First-principles data

Within r²SCAN+U, MgMn$_{2}$O$_{4}$ (Imma, orthorhombic) is found to have an occupation n_3d per Mn atom of 5.0, a band center ε_3d − E$_{VBM}$ of occupied Mn states of -3.66 eV, an occupation n_2p per O atom of 5.2 and a band center ε_2p − E$_{VBM}$ of occupied O states of -3.79 eV.
HfZn$_{5}$ (P$\bar{6}$2m, hexagonal) was studied in r²SCAN, where its 400–700 nm absorption cross section per volume of a sphere in water in the small-particle limit equals 12 μm²/μm³ and its 700–1350 nm absorption cross section per volume of a sphere in water in the small-particle limit equals 5.3 μm²/μm³.
Ca$_{6}$PdPt$_{2}$ (Immm, orthorhombic) was studied in r²SCAN, where its g(E$_{F}$) equals 0.26 per eV per atom.
Zr$_{4}$Pd$_{2}$Bi$_{3}$Sb$_{3}$ (Fmm2, orthorhombic) was studied in HSE (remark: doubtful: it includes the strain energy of another functional's geometry), where its mixing energy relative to Zr$_{2}$PdSb$_{3}$ and Zr$_{2}$PdBi$_{3}$ in the P$\bar{4}$m2 structure equals 23.31 meV atom⁻¹.
Within the study of a defect (r²SCAN, against HSE06's band edges, with one trapped carrier's self-interaction removed), S on Br's site in SmBi2O4Br (P4/mmm) is found to have a ΔE$_{f}$ of the defect at midgap under optimal growth conditions for its formation of 1.19 eV.
Within HSE, KCdF$_{2}$Br (P4/mmm, tetragonal) is found to have a calculated band gap of 4.07 eV.
AuVTe4 (P21/c) was studied in r²SCAN+rVV10, where its abs(m$_{spin}$) on V (SOC) equals 2.15 μB and its net spin moment μ$_{S}$ from a spin-orbit calculation equals 2.11 μB per formula unit.
ordered Hf$_{0.5}$Ti$_{0.5}$Pd$_{3}$ (P4/mmm, tetragonal) was studied in r²SCAN, where its D(E$_{F}$) with spin-orbit interaction equals 0.19 per eV per atom.